[PBE] CHf₂N₂Zr (Imm2, no. 44): unit cell volume = 145.6 Å³, number of atoms in the cell = 12
[PET-MAD-S 1.6 (machine-learned potential)] Al₃GaIn₄N₈ (Cm, no. 8): unit cell volume = 415.0 Å³, number of formula units Z = 2
[r²SCAN+rVV10] AgBiO₂ (R3̄m, no. 166): conventional cell volume (hexagonal axes, Z = 3) = 217.6 Å³
[PBEsol] Mg₂Pb₃Se₃Te₂ (Imm2, no. 44): unit cell volume = 547.4 Å³, number of formula units Z = 2, volume per atom = 27.37 Å³
[r2SCAN] Cu₄MgNd (F4̄3m, no. 216): volume of the conventional unit cell (24 atoms) = 384.0 Å³
[PET-MAD-S 1.6 (machine-learned potential)] BrGa₂Sb (R3̄m, no. 166): volume of the unit cell (hexagonal axes) = 306.1 Å³, number of formula units Z = 3
[PET-MAD-S 1.6 (machine-learned potential)] AlSb₂Ti₈ (C2/m, no. 12): cell volume (Z = 2) = 395.3 Å³
[r2SCAN] Ag2CaCl4 (C2/m): cell volume V (14 atoms) = 362.0 Å³, volume per atom = 25.86 Å³
[PBEsol] BiHSr₂ (P4/mmm, no. 123): unit cell volume (Z = 1) = 121.6 Å³, volume per atom = 30.39 Å³
[vdW-DF-cx] Cd2YPO6 (R-3): conventional cell volume (hexagonal axes, Z = 3) = 337.5 Å³
[Stillinger-Weber (force field)] Cd₃S₃Se₂TeZn₃ (Cm, no. 8): cell volume V = 592.8 Å³, number of formula units Z = 2
[OFR2] Al₂Fe₄TaTi (P4/mmm, no. 123): volume of the conventional unit cell (Z = 1) = 99.20 Å³